| formula | space group | functional | result |
|---|---|---|---|
| rhombohedral Pd3Ba8 | No. 148 | r²SCAN | unit cell volume (hexagonal axes) 1524 Å³; number of formula units Z 3 |
| monoclinic NpHF6 | No. 12 | r²SCAN+rVV10 | unit cell volume 211.5 Å³; number of formula units Z 2 |
| AlN | Fm-3m | PBE | unit cell volume (8 atoms) 67.17 Å³ |
| L12 Sn3La | No. 221 | rev-vdW-DF2 | unit cell volume 115.6 Å³; number of atoms in the cell 4 |
| monoclinic IrMgO4 | No. 13 | HSE06 | unit cell volume (12 atoms) 129.6 Å³ |
| hexagonal AlMo2B | No. 194 | PBEsol | unit cell volume (Z = 2) 107.1 Å³ |
| beta′-ZnAu | - | vdW-DF-cx | unit cell volume (Z = 1) 30.26 Å³ |
| monoclinic Mo4Se5S3 | No. 8 | SevenNet-0+D3(BJ) (machine-learned potential) | unit cell volume 459.5 Å³; number of formula units Z 2 |
| eta-V3Zr3N | - | r²SCAN | unit cell volume 1807 Å³; number of atoms in the cell 112; volume per atom 16.13 Å³ |
| Cu2GaAlSeS3 | P1 | LDA | unit cell volume 147.9 Å³; number of formula units Z 1 |
| cubic NbMo | No. 227 | LAK | unit cell volume (16 atoms) 281.3 Å³; volume per atom 17.58 Å³ |
| tetragonal Pd6MgU | No. 123 | r²SCAN | unit cell volume (Z = 1) 130.8 Å³; volume per atom 16.35 Å³ |
| orthorhombic V3CP | No. 63 | r²SCAN | unit cell volume 223.8 Å³; number of formula units Z 4 |
| tetragonal Zn6NbTi | No. 123 | GAM | unit cell volume 124.2 Å³; number of formula units Z 1 |
| trigonal BaGe2 | No. 164 | r²SCAN | unit cell volume 83.82 Å³; number of formula units Z 1 |
| trigonal Zn6IrCa2 | No. 164 | SevenNet-l3i5 (machine-learned potential) | unit cell volume (9 atoms) 166.8 Å³ |